{"formula": "YFeIr", "sg": "Imma, #74", "xc": "r2SCAN", "cell volume V [Å³]": 207.8, "number of formula units Z": 4, "volume per atom [Å³]": 17.32}
{"formula": "Sr2Bi2S5", "sg": "Pnma, #62", "xc": "r2SCAN", "unit cell volume (36 atoms) [Å³]": 967.3, "volume per atom [Å³]": 26.87}
{"formula": "ordered Cd0.25Zn0.75O", "sg": "P-4m2, #115", "xc": "r2SCAN", "volume of the conventional unit cell [Å³]": 103.1, "number of atoms in the cell": 8}
{"formula": "K6AlTe4Cl", "sg": "P63mc, #186", "xc": "r2SCAN+rVV10", "unit cell volume [Å³]": 847.9, "number of atoms in the cell": 24}
{"formula": "TiPtPb", "sg": "F-43m, #216", "xc": "SCAN", "volume of the unit cell (Z = 4) [Å³]": 242.0, "volume per atom [Å³]": 20.17}
{"formula": "V2PN", "sg": "P63/mmc, #194", "xc": "r2SCAN", "volume of the conventional unit cell (Z = 2) [Å³]": 88.16}
{"formula": "HfZrTi2O8", "sg": "C2/m, #12", "xc": "PBEsol", "unit cell volume [Å³]": 274.5, "number of formula units Z": 2}
{"formula": "LaTe3", "sg": "Cmcm, #63", "xc": "HSEsol", "volume of the conventional unit cell [Å³]": 503.4, "number of atoms in the cell": 16}
{"formula": "InGa2Sb3", "sg": "P3m1, #156", "xc": "PBE", "unit-cell volume [Å³]": 193.1, "number of formula units Z": 1}
{"formula": "AgBO2", "sg": "C2/c, #15", "xc": "BLYP+D3(BJ)", "unit cell volume [Å³]": 196.1, "number of atoms in the cell": 16, "volume per atom [Å³]": 12.25}
{"formula": "HfRuP", "sg": "P-62m, #189", "xc": "r2SCAN", "volume of the conventional unit cell (Z = 3) [Å³]": 134.0, "volume per atom [Å³]": 14.89}
{"formula": "BaSn", "sg": "Cmcm, #63", "xc": "r2SCAN", "unit cell volume [Å³]": 319.6, "number of formula units Z": 4}
{"formula": "ordered Mg0.4Zn0.6S0.8Te0.2", "sg": "R3m, #160", "xc": "PET-OMAD-S (machine-learned potential)", "cell volume V (hexagonal axes) [Å³]": 666.4, "number of atoms in the cell": 30}
{"formula": "Na2SeS", "sg": "P63mc, #186", "xc": "LDA", "unit-cell volume [Å³]": 174.4, "number of formula units Z": 2}
{"formula": "NbIr", "sg": "Pnma", "xc": "HSE06", "conventional cell volume [Å³]": 254.1, "number of formula units Z": 8, "volume per atom [Å³]": 15.88}
{"formula": "BaTm2NiO5", "sg": "Immm, #71", "xc": "r2SCAN+U", "unit cell volume [Å³]": 237.4, "number of formula units Z": 2, "volume per atom [Å³]": 13.19}
{"formula": "WSe2", "sg": "P-6m2, #187", "xc": "HSE06+D3", "cell volume [Å³]": 187.4, "number of atoms in the cell": 9, "volume per atom [Å³]": 20.82}
{"formula": "Y2SSe2", "sg": "Immm, #71", "xc": "r2SCAN", "unit-cell volume [Å³]": 279.0, "number of atoms in the cell": 10}
{"formula": "LaCuZnAs2", "sg": "P3m1, #156", "xc": "r2SCAN", "cell volume [Å³]": 105.8, "number of formula units Z": 1}
{"formula": "SiH2F2", "sg": "Fmm2, #42", "xc": "r2SCAN+D4", "cell volume (Z = 4) [Å³]": 258.6}
{"formula": "MgSiNi3", "sg": "Pm-3m", "xc": "PBEsol", "unit cell volume [Å³]": 73.02, "number of atoms in the cell": 5}
{"formula": "Pb2ZnSTe2", "sg": "P3m1, #156", "xc": "PBE", "conventional cell volume (6 atoms) [Å³]": 216.4}
{"formula": "MgSc2O4", "sg": "Cmce", "xc": "PBEsol", "unit cell volume [Å³]": 318.9, "number of atoms in the cell": 28}
{"formula": "PbFCl-type GdOCl", "xc": "r2SCAN", "volume of the unit cell [Å³]": 108.0, "number of atoms in the cell": 6}